HfMgPd₃ in Cm by r2SCAN meta-GGA => average QTAIM charge of Mg 1.57 e, average QTAIM charge of Hf 1.65 e, average QTAIM charge of Pd -1.07 e
STa₆ in P1̄ by r2SCAN meta-GGA => average QTAIM charge of Ta 0.27 e, average QTAIM charge of S -1.65 e
GeIr in Pnma by r2SCAN meta-GGA => average QTAIM charge of Ir -0.61 e, average QTAIM charge of Ge 0.61 e
Ga₆Ti in P6₃/mmc by r2SCAN meta-GGA => average QTAIM charge of Ti 1.22 e, average QTAIM charge of Ga -0.20 e
NpRbS₃ in Pm3̄m by r²SCAN+rVV10 => average QTAIM charge of Rb 0.85 e, average QTAIM charge of Np 2.02 e, average QTAIM charge of S -0.95 e
Rb3SrHg2Cl9 in P-3m1 by r²SCAN+rVV10 => average QTAIM charge of Rb 0.90 e, average QTAIM charge of Sr 1.60 e, average QTAIM charge of Hg 0.97 e, average QTAIM charge of Cl -0.69 e
Cr₃O₂₄P₆W in P1 by r²SCAN+U => average QTAIM charge of Cr 2.23 e, average QTAIM charge of W 3.35 e, average QTAIM charge of P 3.91 e, average QTAIM charge of O -1.40 e
Ge₂Pt₇Sn₂Y in I4/mmm by r2SCAN meta-GGA => average QTAIM charge of Y 1.78 e, average QTAIM charge of Pt -0.70 e, average QTAIM charge of Sn 0.85 e, average QTAIM charge of Ge 0.72 e
Co₂PtZr in P4/mmm by r2SCAN meta-GGA => average QTAIM charge of Zr 1.67 e, average QTAIM charge of Co -0.17 e, average QTAIM charge of Pt -1.34 e
AgHfMo in P4/nmm by r2SCAN meta-GGA => average QTAIM charge of Hf 1.30 e, average QTAIM charge of Mo -0.60 e, average QTAIM charge of Ag -0.70 e
Ba₃Cs₂I₈ in C2/m by r²SCAN+rVV10 => average QTAIM charge of Cs 0.84 e, average QTAIM charge of Ba 1.51 e, average QTAIM charge of I -0.78 e
Pu₃Rb₃Se₈Tl in R3̄m by r²SCAN+rVV10 => average QTAIM charge of Rb 0.80 e, average QTAIM charge of Tl 0.79 e, average QTAIM charge of Pu 1.80 e, average QTAIM charge of Se -1.08 e
LiGa(BO₃)(OH)·H₂O in Cc by r²SCAN+rVV10 => average QTAIM charge of Li 0.90 e, average QTAIM charge of Ga 1.98 e, average QTAIM charge of H 0.62 e, average QTAIM charge of B 2.43 e, average QTAIM charge of O -1.43 e
Ca2Ni2In in Cmmm by r2SCAN meta-GGA => average QTAIM charge of Ca 1.31 e, average QTAIM charge of Ni -0.90 e, average QTAIM charge of In -0.83 e
Cs2LiInAs2 in Ibam by r²SCAN+rVV10 => average QTAIM charge of Cs 0.69 e, average QTAIM charge of Li 0.88 e, average QTAIM charge of In 0.65 e, average QTAIM charge of As -1.45 e
Y4SbAs2 in Cmcm by r²SCAN+rVV10 => average QTAIM charge of Y 1.55 e, average QTAIM charge of Sb -2.01 e, average QTAIM charge of As -2.10 e
AlRhRuTa in F4̄3m by r2SCAN meta-GGA => average QTAIM charge of Ta 1.41 e, average QTAIM charge of Ru -1.64 e, average QTAIM charge of Rh -1.56 e, average QTAIM charge of Al 1.78 e
B₂Co₁₃La₃ in P6/mmm by r2SCAN meta-GGA => average QTAIM charge of La 1.37 e, average QTAIM charge of Co -0.24 e, average QTAIM charge of B -0.52 e
F₅LiTe in Cc by r2SCAN meta-GGA => average QTAIM charge of Li 0.92 e, average QTAIM charge of Te 2.79 e, average QTAIM charge of F -0.74 e
Ni₂PtTa in Cmcm by r2SCAN meta-GGA => average QTAIM charge of Ta 1.58 e, average QTAIM charge of Ni -0.22 e, average QTAIM charge of Pt -1.14 e
C4H6ClN3O4 in P21/c by r²SCAN+rVV10 => average QTAIM charge of C 0.71 e, average QTAIM charge of H 0.34 e, average QTAIM charge of O -1.05 e, average QTAIM charge of N -1.32 e, average QTAIM charge of Cl 3.31 e
C₂FrO₆Sc in C2/c by r2SCAN meta-GGA => average QTAIM charge of Fr 0.93 e, average QTAIM charge of Sc 2.22 e, average QTAIM charge of C 2.38 e, average QTAIM charge of O -1.32 e
CsO₄SiY in P2₁/m by r2SCAN meta-GGA => average QTAIM charge of Cs 0.88 e, average QTAIM charge of Y 2.26 e, average QTAIM charge of Si 3.28 e, average QTAIM charge of O -1.61 e
AgAl₆Ca in P4/mmm by r2SCAN meta-GGA => average QTAIM charge of Ca 1.37 e, average QTAIM charge of Ag -2.73 e, average QTAIM charge of Al 0.31 e
C₃GeTi₆ in P2₁/m by r2SCAN meta-GGA => average QTAIM charge of Ti 1.32 e, average QTAIM charge of Ge -1.55 e, average QTAIM charge of C -2.13 e
F₁₂KLi₄Pd₃ in Im3̄ by r2SCAN meta-GGA => average QTAIM charge of K 0.89 e, average QTAIM charge of Li 0.92 e, average QTAIM charge of Pd 1.31 e, average QTAIM charge of F -0.71 e
CsCaHgBr5 in C2/c by r²SCAN+rVV10 => average QTAIM charge of Cs 0.86 e, average QTAIM charge of Ca 1.57 e, average QTAIM charge of Hg 0.72 e, average QTAIM charge of Br -0.63 e
C26H36Br2N4O6 in P-1 by r²SCAN+rVV10 => average QTAIM charge of C 0.37 e, average QTAIM charge of H 0.09 e, average QTAIM charge of O -1.24 e, average QTAIM charge of N -1.34 e, average QTAIM charge of Br -0.07 e
Ag₅CuF₆ in P1̄ by r2SCAN meta-GGA => average QTAIM charge of Ag 0.62 e, average QTAIM charge of Cu 1.36 e, average QTAIM charge of F -0.74 e
Ge₃O₉Rb₂Sn in P6₃/m by r2SCAN meta-GGA => average QTAIM charge of Rb 0.89 e, average QTAIM charge of Sn 2.69 e, average QTAIM charge of Ge 2.48 e, average QTAIM charge of O -1.32 e
FLiNb₂O₆Sr in I4̄m2 by r2SCAN meta-GGA => average QTAIM charge of Li 0.92 e, average QTAIM charge of Sr 1.68 e, average QTAIM charge of Nb 2.83 e, average QTAIM charge of O -1.23 e, average QTAIM charge of F -0.86 e
Cu₂S₃SeSiZn in Cm by r2SCAN meta-GGA => average QTAIM charge of Cu 0.51 e, average QTAIM charge of Zn 0.94 e, average QTAIM charge of Si 2.50 e, average QTAIM charge of Se -0.97 e, average QTAIM charge of S -1.16 e